DFT results

r2SCAN+U shifted to the HSE06 gap run on Ca3Co3(AsO4)4 (P21/c) finished: long-wavelength refractive index = 1.76, clamped-ion dielectric permittivity ε(∞) = 3.10, 589 nm refractive index = 1.79, long-wavelength birefringence = 0.023, optical birefringence at 589 nm = 0.025, ν_d = 42